DFT results

At the r2SCAN level, InAlSn in F-43m shows an orbital-resolved DOS at E$_{F}$ for In 5s (eV⁻¹ per In atom) of 0.048, an orbital-resolved DOS at E$_{F}$ for In 5p (eV⁻¹ per In atom) of 0.22, an orbital-resolved DOS at E$_{F}$ for Al 3p (eV⁻¹ per Al atom) of 0.090, an orbital-resolved DOS at E$_{F}$ for Sn 5s (eV⁻¹ per Sn atom) of 0.051 and an orbital-resolved DOS at E$_{F}$ for Sn 5p (eV⁻¹ per Sn atom) of 0.15.
According to r2SCAN, monoclinic Pt$_{4}$Ru$_{2}$Ni$_{3}$ in C2/m, No. 12 has an orbital-resolved DOS at E$_{F}$ for Ni 3d (eV⁻¹ per Ni atom) of 1.12, an orbital-resolved DOS at E$_{F}$ for Ru 4d (eV⁻¹ per Ru atom) of 1.57 and an orbital-resolved DOS at E$_{F}$ for Pt 5d (eV⁻¹ per Pt atom) of 0.75.